Computed values

Task: estimate the r2SCAN+rVV10 result for triclinic C15H17ClN2O in P-1, no. 2.
Answer: unit-cell volume (72 atoms) 646.6 Å³